DFT results

## Nd3Ru2Ge2 [Pbcm]
DFT-r2SCAN results
Ru–Ge nearest-neighbor distance: 2.55 Å
Nd–Ru nearest-neighbor distance: 2.87 Å

## 1T-TaS2 [P-3m1]
r²SCAN+rVV10 results
Ta–S nearest-neighbor distance: 2.47 Å

## K₂La₂Se₆U [C2/m]
r²SCAN+rVV10 results
U–Se nearest-neighbor distance: 2.84 Å
La–Se nearest-neighbor distance: 3.00 Å
K–Se nearest-neighbor distance: 3.32 Å

## GdInO₄Rb₂ [P3̄m1]
DFT-r2SCAN results
In–O nearest-neighbor distance: 2.27 Å
Gd–O nearest-neighbor distance: 2.32 Å
Rb–O nearest-neighbor distance: 2.86 Å

## Sr(OH)Cl [P63mc]
DFT-r2SCAN results
O–H nearest-neighbor distance: 0.97 Å
Sr–O nearest-neighbor distance: 2.49 Å
H–Cl nearest-neighbor distance: 2.82 Å

## BaCoO₅Ta [C2/c]
r²SCAN+U results
Co–O nearest-neighbor distance: 1.87 Å
Ta–O nearest-neighbor distance: 1.96 Å
Ba–O nearest-neighbor distance: 2.63 Å

## Ba3BAsS7 [Pnma]
r²SCAN+rVV10 results
B–S nearest-neighbor distance: 1.82 Å
As–S nearest-neighbor distance: 2.15 Å
Ba–S nearest-neighbor distance: 3.08 Å

## CoCr₂Te₄ [C2/m]
DFT-r2SCAN results
Co–Te nearest-neighbor distance: 2.70 Å
Cr–Te nearest-neighbor distance: 2.71 Å

## Fe₈ScTa₃ [R3m]
DFT-r2SCAN results
first-neighbor distance r(Fe–Fe): 2.42 Å
Ta–Fe nearest-neighbor distance: 2.82 Å
Sc–Fe nearest-neighbor distance: 2.86 Å

## CuNiSiSr [P6₃mc]
DFT-r2SCAN results
Ni–Si nearest-neighbor distance: 2.35 Å
Cu–Si nearest-neighbor distance: 2.40 Å
Sr–Ni nearest-neighbor distance: 2.99 Å

## Pd2OF2 [P1]
DFT-r2SCAN results
Pd–O nearest-neighbor distance: 1.94 Å
Pd–F nearest-neighbor distance: 1.95 Å

## InMn₂Pd₈ [C2/m]
DFT-r2SCAN results
Mn–Pd nearest-neighbor distance: 2.68 Å
Pd–In nearest-neighbor distance: 2.74 Å

## CrMg₂Pd₅ [Pbam]
DFT-r2SCAN results
Cr–Pd nearest-neighbor distance: 2.62 Å
Mg–Pd nearest-neighbor distance: 2.69 Å

## CNbPV [P6̄m2]
DFT-r2SCAN results
V–C nearest-neighbor distance: 2.10 Å
Nb–C nearest-neighbor distance: 2.21 Å
V–P nearest-neighbor distance: 2.45 Å
Nb–P nearest-neighbor distance: 2.55 Å

## CrGeTi [Pnma]
DFT-r2SCAN results
Cr–Ge nearest-neighbor distance: 2.49 Å
Ti–Ge nearest-neighbor distance: 2.62 Å

## MnHf3Te8 [R-3m]
r²SCAN+rVV10 results
Mn–Te nearest-neighbor distance: 2.80 Å
Hf–Te nearest-neighbor distance: 2.87 Å